MgMnSbO₆ [No. 163] (600 K) was studied in r²SCAN+U, where its frequency at 50% cumulative lattice thermal conductivity equals 82 cm-1 and its frequency at 90% cumulative lattice thermal conductivity equals 214 cm-1.
monticellite (CaMgSiO4) [Pnma] (at 300 K) was studied in r²SCAN, where its force from third-order IFCs as % of that from second-order IFCs at classical thermal displacements equals 14, its Γ_4ph as a percentage of Γ_total for heat-carrying phonons equals 5 and its tunnelling contribution as a percentage of thermal conductivity equals 6.
Within r²SCAN, ScZr2N2 [Immm] is found to have a resistivity × MFP, worst axis of 13.5 ×10⁻¹⁶ Ω m².
In experiments on unstrained SnO2 (rutile, P42/mnm), the band gap is 3.5 eV. Within HSE, SnO₂ [No. 227] (uniaxially strained by -1.2% along [110]) is found to have a calculated band gap of 3.69 eV.
Within HSE06+SOC, positive charge carriers (holes) in phase III Na₂SO₄ is found to have a S at carrier concentration 1e+18 cm⁻³ and T = 600 K of 752 uV/K, a S at carrier concentration 1e+19 cm⁻³ and T = 600 K of 554 uV/K, a S at carrier concentration 1e+20 cm⁻³ and T = 600 K of 357 uV/K and a S at carrier concentration 1e+21 cm⁻³ and T = 600 K of 173 uV/K.
Within r²SCAN, In₂B₂O₄SeS [No. 8] is found to have a formation energy from the elements of -1.75 eV per atom.
Within r²SCAN+rVV10, Rb2AgCl3F [Immm] is found to have a minimum silver–fluorine bond distance d_min of 2.24 Å, a minimum silver–chlorine bond distance d_min of 2.47 Å and a minimum rubidium–chlorine bond distance d_min of 3.21 Å.
Sc₂HfPd₅ [No. 55] was studied in r²SCAN, where its Hf quadrupolar coupling magnitude equals 1361 MHz and its highest nuclear quadrupole resonance frequency of hafnium equals 279 MHz.
Within r²SCAN+SOC, positive charge carriers (holes) in delta-Y₂Si₂O₇ [No. 62] is found to have a S at carrier concentration 1e+18 cm⁻³ and T = 900 K of 781 uV/K, a S at carrier concentration 1e+19 cm⁻³ and T = 900 K of 583 uV/K, a S at carrier concentration 1e+20 cm⁻³ and T = 900 K of 384 uV/K and a S at carrier concentration 1e+21 cm⁻³ and T = 900 K of 184 uV/K.
The (0001) surface of ZnSnSb2 [R3m] was studied in r²SCAN+rVV10, where its surface energy σ equals 0.37 J/m2.
Within r²SCAN+rVV10 with dielectric-dependent hybrid r²SCAN band edges, the cubic AlP (110)/tetragonal CuGaS₂ (110) interface (remark: this method missed its lab check) is found to have a CBO (AlP relative to CuGaS₂) of 0.01 eV.
amorphous As31Ge25Se44 was studied in r²SCAN+rVV10 (remark: a learned potential made the glass), where its density equals 4.465 g/cm³, its modulus of elasticity equals 21.3 GPa, its average number of nearest neighbors per atom equals 2.80, its bond length averaged over all bonds equals 2.429 Å and its formation energy per atom equals -0.0770 eV per atom.
Ba4OCl6 [P63mc] was studied in HSE, where its HSE06 Young's modulus equals 31 GPa, its shear modulus calculated with the HSE06 hybrid functional equals 12 GPa, its bulk modulus K at the HSE06 level equals 31 GPa and its ratio of Young's modulus to density equals 8.01 GPa cm³/g.
Cs₂PaSe₃ [No. 12] was studied in r²SCAN+rVV10, where its energy above the hull (EAH) equals 0.0 meV per atom, its cohesion energy equals 4.38 eV per atom, its density equals 5.55 g/cm³ and its DFT+SOC formation energy equals -1.622 eV per atom.
Ag₂Ga₂SSe₃ [No. 5] was studied in SG4, where its V/N equals 23.0 Å³ per atom.
Rb₂CuCoBr₆ [No. 2] was studied in r²SCAN+U+rVV10 shifted to the HSE06 gap, where its 589 nm refractive index along an indicatrix axis inclined at 32° to a equals 2.36, its n(589 nm) at 32° from the b axis equals 2.43 and its refractive index at 589 nm normal to the ab plane equals 2.71.
Zr₃Mo₂Co₂Si₂ [No. 4] was studied in r²SCAN, where its density equals 7.42 g/cm³, its energy above the lowest-energy combination of other phases equals 74 meV per atom, its cohesion energy equals 5.76 eV per atom and its N(E_F) equals 0.52 per eV per atom.
Electrons in BiCu2AlSe4 [I-42m] was studied in r²SCAN+SOC (remark: The undoped crystal's own electrons and holes change the coefficient by 10 μV/K or more up to 10¹⁹ per cm³ at 300 K, up to 10²⁰ at 600 K and up to 10²⁰ at 900 K, and the second set's often at heavier doping and lower temperature too. Those values, of which some even have their sign reversed, hang on the gap, and on giving electrons and holes the same relaxation time. r2SCAN usually makes a gap too narrow. HSE06 gives these bands a gap of 0.38 eV), where its S at carrier concentration 1e+18 cm⁻³ and T = 600 K equals 60 uV/K, its S at carrier concentration 1e+19 cm⁻³ and T = 600 K equals 29 uV/K, its S at carrier concentration 1e+20 cm⁻³ and T = 600 K equals -131 uV/K and its S at carrier concentration 1e+21 cm⁻³ and T = 600 K equals -61 uV/K.
Within r²SCAN, BaNi₂Ge [No. 59] is found to have a bulk modulus K of 66 GPa.
Within r²SCAN+rVV10, PtGeSe₄ [No. 12] (300 K) is found to have a frequency at 50% cumulative lattice thermal conductivity for 100 nm grains of 69 cm-1 and a frequency at 90% cumulative lattice thermal conductivity for 100 nm grains of 132 cm-1.
HfTiS₄ [No. 12] was studied in HSE06+SOC, where its intrinsic electrical conductivity in the most conductive direction divided by the relaxation time at 600 K equals 0.00038 ×10¹⁸ per Ω m s, its intrinsic electrical conductivity in the most conductive direction divided by the relaxation time at 900 K equals 0.026 ×10¹⁸ per Ω m s, its σ/τ (no doping, second principal direction, T = 600 K) equals 0.00028 ×10¹⁸ per Ω m s, its σ/τ (no doping, second principal direction, T = 900 K) equals 0.020 ×10¹⁸ per Ω m s, its undoped electrical conductivity over relaxation time along the third principal axis at 600 K equals 0.00027 ×10¹⁸ per Ω m s and its undoped electrical conductivity over relaxation time along the third principal axis at 900 K equals 0.017 ×10¹⁸ per Ω m s.
La3CO2 [Immm] was studied in r²SCAN, where its ε_2^inter(3 eV) equals 2.8 and its ε_2^inter(5 eV) equals 3.9.
Mg₂CdIO₆ [No. 146] was studied in r²SCAN, where its electron density-of-states effective mass equals 1.0 m_0, its conduction-band effective DOS at room temperature equals 2.6e+19 cm⁻³, its energy separation to the next conduction band of the same spin equals 2.80 eV, its hole effective mass equals 8.5 m_0, its density-of-states mass m_d* for holes equals 17 m_0 and its effective density of states in the valence band at room temperature equals 1.8e+21 cm⁻³.
Within GGA-PBEsol, TiMoPt₆ [No. 123] is found to have a bulk modulus K of 274 GPa.